Simulation summary

Formula, Symmetry, System, Theory, Result
SnNbHf, #107, -, DFT (r2SCAN), ΔE_hull 94 meV per atom; E_coh per atom 5.61 eV/atom; D(E_F) 0.51 per eV per atom; band value of the electronic specific heat coefficient 3.63 mJ/(mol K²); density ρ 10.6 g/cc; formation energy per atom including spin-orbit coupling -0.259 eV/atom
IrY4Ge8, #25, -, DFT (r2SCAN), ΔE_hull 76 meV per atom; E_coh per atom 4.88 eV/atom; D(E_F) 0.35 per eV per atom; band value of the electronic specific heat coefficient 10.8 mJ/(mol K²); density ρ 6.92 g/cc; formation energy per atom including spin-orbit coupling -0.675 eV/atom
Sn4Ni, #139, +1.2% (001) biaxial strain, PBEsol+DMFT, electronic specific heat coefficient C_el/T 6.335 mJ/(mol K²)
tetragonal KN3, #140, -, DFT (r2SCAN), "constant-volume heat capacity (Cv, 50 K) 24.0 J/(mol K); constant-volume heat capacity (Cv, 100 K) 48.8 J/(mol K); constant-volume heat capacity (Cv, 200 K) 64.4 J/(mol K); constant-volume heat capacity (Cv, 298 K) 72.0 J/(mol K); constant-volume heat capacity (Cv, 600 K) 84.4 J/(mol K); constant-volume heat capacity (Cv, 1000 K) 91.6 J/(mol K)"
NbTa2B6, #191, -, "PET-MAD, by thermodynamic integration", uMLIP-predicted melting point 2779 K; heat of fusion by a universal potential 460.8 kJ/mol; volume change on melting (universal potential) 12.3 %
Bi2AgPd2, #71, -, DFT (r2SCAN), ΔE_hull 117 meV per atom; E_coh per atom 3.25 eV/atom; D(E_F) 0.42 per eV per atom; band value of the electronic specific heat coefficient 4.90 mJ/(mol K²); density ρ 11.66 g/cc; formation energy per atom including spin-orbit coupling -0.074 eV/atom
MnPd6Pt5, Cmmm, -, DFT (r2SCAN), ΔE_hull 26 meV per atom; E_coh per atom 4.85 eV/atom; D(E_F) 1.32 per eV per atom; band value of the electronic specific heat coefficient 37.3 mJ/(mol K²); density ρ 15.39 g/cc; formation energy per atom including spin-orbit coupling -0.169 eV/atom
CoAuO2, #166, -, PET-OMAD-S (machine-learned potential), wavenumber of the lowest-lying optical phonon at the Brillouin zone centre (negative if imaginary) 113.6 1/cm; average linear thermal expansion coefficient at room temperature 7.338 10⁻⁶/K; in-plane (⊥ c) coefficient of linear thermal expansion at room temperature 6.748 10⁻⁶/K; α_c at room temperature 8.520 10⁻⁶/K; Grüneisen γ(300 K) 1.530; constant-pressure heat capacity at room temperature 75.56 J/(mol K)
RuMoNb2, #225, -, PBEsol+DMFT, electronic specific heat coefficient C_el/T 5.636 mJ/(mol K²)
AuRh2Ta2, #127, -, DFT (r2SCAN), ΔE_hull 84 meV per atom; E_coh per atom 6.41 eV/atom; D(E_F) 0.69 per eV per atom; band value of the electronic specific heat coefficient 8.15 mJ/(mol K²); density ρ 15.44 g/cc; formation energy per atom including spin-orbit coupling -0.374 eV/atom
CuMgSrSi2, #119, -, DFT (r2SCAN), ΔE_hull 68 meV per atom; E_coh per atom 3.70 eV/atom; D(E_F) 0.22 per eV per atom; band value of the electronic specific heat coefficient 2.65 mJ/(mol K²); density ρ 3.91 g/cc
AgC6F5, Cmcm, -, r²SCAN+rVV10, "constant-volume heat capacity (Cv, 50 K) 47 J/(mol K); constant-volume heat capacity (Cv, 100 K) 86 J/(mol K); constant-volume heat capacity (Cv, 200 K) 140 J/(mol K); constant-volume heat capacity (Cv, 298 K) 176 J/(mol K); constant-volume heat capacity (Cv, 600 K) 239 J/(mol K); constant-volume heat capacity (Cv, 1000 K) 272 J/(mol K)"